First-principles data

At the HSE level, La2CuCoO6 (P21/c) shows a magnitude of the largest Co magnetic moment within atomic spheres of 2.96 Bohr magnetons and a magnitude of the largest Cu magnetic moment within atomic spheres of 1.01 Bohr magnetons. According to HSE, Li2MnV(P2O7)2 (P1) has a magnitude of the largest Mn magnetic moment within atomic spheres of 3.35 Bohr magnetons and a magnitude of the largest V magnetic moment within atomic spheres of 1.54 Bohr magnetons. According to HSE, CsCuFeF6 (P1) has a magnitude of the largest Fe magnetic moment within atomic spheres of 4.08 Bohr magnetons, a magnitude of the largest Cu magnetic moment within atomic spheres of 0.83 Bohr magnetons and a magnitude of the largest F magnetic moment within atomic spheres of 0.11 Bohr magnetons. According to HSE, Ag2GaSnSe4 (I-4) has a magnitude of the largest Sn magnetic moment within atomic spheres of 0.14 Bohr magnetons and a magnitude of the largest Se magnetic moment within atomic spheres of 0.11 Bohr magnetons.